Simulation summary

We ran AM05 on NbC (niobium monocarbide) (P-6m2) and found that its cell volume is 22.90 Å³ and its number of atoms in the cell is 2.
We ran LDA on ZrMoC2 (R-3m) and found that its unit cell volume (hexagonal axes) is 133.2 Å³ and its number of atoms in the cell is 12.
When GeHfO₃ (R3m) is calculated with MACE-MPA-0 (machine-learned potential), the cell volume V (hexagonal axes) is 218.3 Å³, the number of atoms in the cell is 15 and the volume per atom is 14.55 Å³.
When Ti₂NbCN₂ (Imm2) is calculated with PET-OMAD-S (machine-learned potential), the cell volume V is 119.2 Å³, the number of formula units Z is 2 and the volume per atom is 9.931 Å³.